DFT results

DFT-r2SCAN run on orthorhombic Sr-Ir-Zn compound SrIr2Zn5 in Immm, No. 71 finished: second-order elastic constant C44 = 11.8 GPa, second-order elastic constant C55 = 20.7 GPa, second-order elastic constant C66 = 37.8 GPa